{"formula": "tetragonal RuO2", "sg": "P42/mnm, No. 136", "lab value": "linear thermal expansion coefficient = 6.83 10⁻⁶/K (tetragonal, in the basal plane, 298 K), linear thermal expansion coefficient = -1.4 10⁻⁶/K (tetragonal, along c, 298 K)", "xc": "r2SCAN meta-GGA", "thermal expansion at 300 K (a) [ppm/K]": 8.0, "thermal expansion at 300 K (b) [ppm/K]": 8.0, "thermal expansion at 300 K (c) [ppm/K]": -2.1}
{"formula": "Cu3AsS4", "sg": "I-42m", "lab value": "Cu3AsS4 (enargite, Pmn21): linear thermal expansion coefficient = 3.2 10⁻⁶/K; Cu3AsS4 (phase not stated): linear thermal expansion coefficient = 3.2 10⁻⁶/K (300 K)", "xc": "r2SCAN meta-GGA", "thermal expansion at 300 K (a) [ppm/K]": 13.3, "thermal expansion at 300 K (b) [ppm/K]": 13.3, "thermal expansion at 300 K (c) [ppm/K]": 11.1}
{"formula": "orthorhombic V2Mg3O8", "sg": "Cmce, No. 64", "xc": "r2SCAN meta-GGA", "thermal expansion at 300 K (a) [ppm/K]": 13.0, "thermal expansion at 300 K (b) [ppm/K]": 5.3, "thermal expansion at 300 K (c) [ppm/K]": 6.5}